Simulation summary

At the r²SCAN with spin–orbit coupling level, cis-Pt(NH3)2Cl2 shows a VB spin splitting of 0.00 meV, a coefficient α of the SOC-induced valence-band spin splitting of 0.00 eV Å, a magnitude of the conduction-band spin splitting of 0.00 meV and a spin-splitting strength α in the conduction band of 0.00 eV Å.

According to band alignment in G0W0 (on r²SCAN's bands), the (100) surface of MgAl2Po4 (I-4) (remark: a learned potential puts a cut that couldn't be used 0.05 J/m² lower) has a G0W0 ionization potential of the most stable surface of 6.54 eV and a surface electron affinity χ at the G_0W_0 level of 4.38 eV.

At the DFT-r2SCAN level, BaMgCr2O8 (P-3m1) shows a hole polaron coupling constant (Froehlich alpha) of 7.04 and an effective LO phonon energy ħω_LO of 39 meV.

At the HSE06+D3 level, MoH3F3 (R3m) (at 12 GPa) shows a conduction-band effective mass of 2.42 m₀.